First-principles data

According to r2SCAN+rVV10, KNaGa2Br8 (R-3, #148) has a quadrupole coupling size (Na) of 0.216 MHz, a highest NQR line (Na) of 0.108 MHz, a field gradient Vzz (Ga) of -0.65 ×10²¹ V/m², a field gradient's asymmetry (Ga) of 0.00, a quadrupole coupling size (Ga) of 2.68 MHz and a highest NQR line (Ga) of 1.34 MHz. At the HSE06 level, C on O's site next to Zr on Al's site in α-Al2O3 (R-3c) (remark: C_O–Zr_Al(+4) may not be converged; the host may rearrange around C_O–Zr_Al(+4)) shows a binding energy (positive if they attract) (C_O(+3) + Zr_Al(+1) → C_O–Zr_Al(+4)) of -1.07 eV.